DFT results

We ran r2SCAN+rVV10 on a random alloy of CdS0.114Se0.886 (P63mc) and found that its mixing energy is 1.5 meV/atom, its interaction parameter is 0.030 eV per shared site, its density is 5.52 g/cm³ and its volume above Vegard's law is -0.1 %.
When a random alloy of ZrSe1.125S1.875 (P21/m) is calculated with r2SCAN+rVV10, the mixing energy is 9.7 meV/atom, the interaction parameter is 0.055 eV per shared site, the density is 4.49 g/cm³ and the volume above Vegard's law is 0.6 %.
When a disordered solid solution of BaSn₀.₅₂₄Ti₀.₄₇₆O₃ (#221) is calculated with DFT (r2SCAN), the mixing energy is -2.7 meV/atom, the interaction parameter is -0.054 eV per shared site, the density is 6.64 g/cm³ and the volume above Vegard's law is 0.5 %.
We ran DFT (r2SCAN) on a disordered solid solution of Nb₀.₂₅W₀.₇₅ (#229) and found that its mixing energy is -47.3 meV/atom, its interaction parameter is -0.252 eV per shared site, its density is 16.38 g/cm³ and its volume above Vegard's law is -0.5 %.
When a disordered solid solution of Mg₀.₈₈₉Pb₀.₁₁₁Se (#225) is calculated with r2SCAN+rVV10, the mixing energy is 33.6 meV/atom, the interaction parameter is 0.681 eV per shared site, the density is 4.81 g/cm³ and the volume above Vegard's law is 0.9 %.
When a disordered solid solution of CuRh₀.₇₆₇Al₀.₂₃₃O₂ (#166) is calculated with DFT (r2SCAN), the mixing energy is 2.3 meV/atom, the interaction parameter is 0.052 eV per shared site, the density is 6.66 g/cm³ and the volume above Vegard's law is 0.0 %.
When a disordered solid solution of Y₀.₅Sc₀.₅Se (#225) is calculated with DFT (r2SCAN), the mixing energy is 15.8 meV/atom, the interaction parameter is 0.127 eV per shared site, the density is 5.46 g/cm³ and the volume above Vegard's law is 0.5 %.
We ran DFT (r2SCAN) on a disordered solid solution of Ni₃Pt₀.₇₅Al₀.₂₅ (#221) and found that its mixing energy is 18.2 meV/atom, its interaction parameter is 0.389 eV per shared site, its net spin moment is 0.56 μB/atom, its density is 11.69 g/cm³ and its volume above Vegard's law is 0.3 %.
When a random alloy of Ge0.629Pb0.371Te (R3m) is calculated with r2SCAN+rVV10, the mixing energy is 31.7 meV/atom, the interaction parameter is 0.271 eV per shared site, the density is 6.85 g/cm³ and the volume above Vegard's law is 2.3 %.